r2SCAN+rVV10 gives orthorhombic BaYAgSeS2 (Cmcm, No. 63) a gap slope with pressure of -10.6 meV/GPa, a calculated gap slope with log volume of 0.55 eV and a hydrostatic bulk modulus of 51.5 GPa. PBEsol predicts that tetragonal Rb2MgSiS4 (I-42m, No. 121) has a lowest optical phonon at the zone centre (negative if imaginary) of 56.14 cm⁻¹, a mean electronic relative permittivity of 4.154, a long-wavelength refractive index (mean over directions) of 2.038 and a birefringence (extraordinary less ordinary index) of 0.101. HSE06+BSE predicts that SrTa2O6 (C2/m) (+1.5% biaxial strain in the (100) plane) has a binding energy of the lowest direct exciton of 1.113 eV, an energy of the lowest bright exciton of 5.039 eV and a refractive index at 589 nm with excitons of 2.021. r2SCAN+rVV10 with HSE06 band edges gives a Si vacancy (VSi) in trigonal InSiSe3 (P-31m, No. 162) (in the growth limit that most favours this defect) (remark: further charges may be stable) a formation energy with Fermi level at valence band top (charge +2) of -0.05 eV, a formation energy with Fermi level at valence band top (charge +1) of 0.49 eV, a formation energy with Fermi level at valence band top (charge 0) of 1.36 eV, a formation energy with Fermi level at valence band top (charge -1) of 2.72 eV and a formation energy with Fermi level at valence band top (charge -2) of 3.65 eV.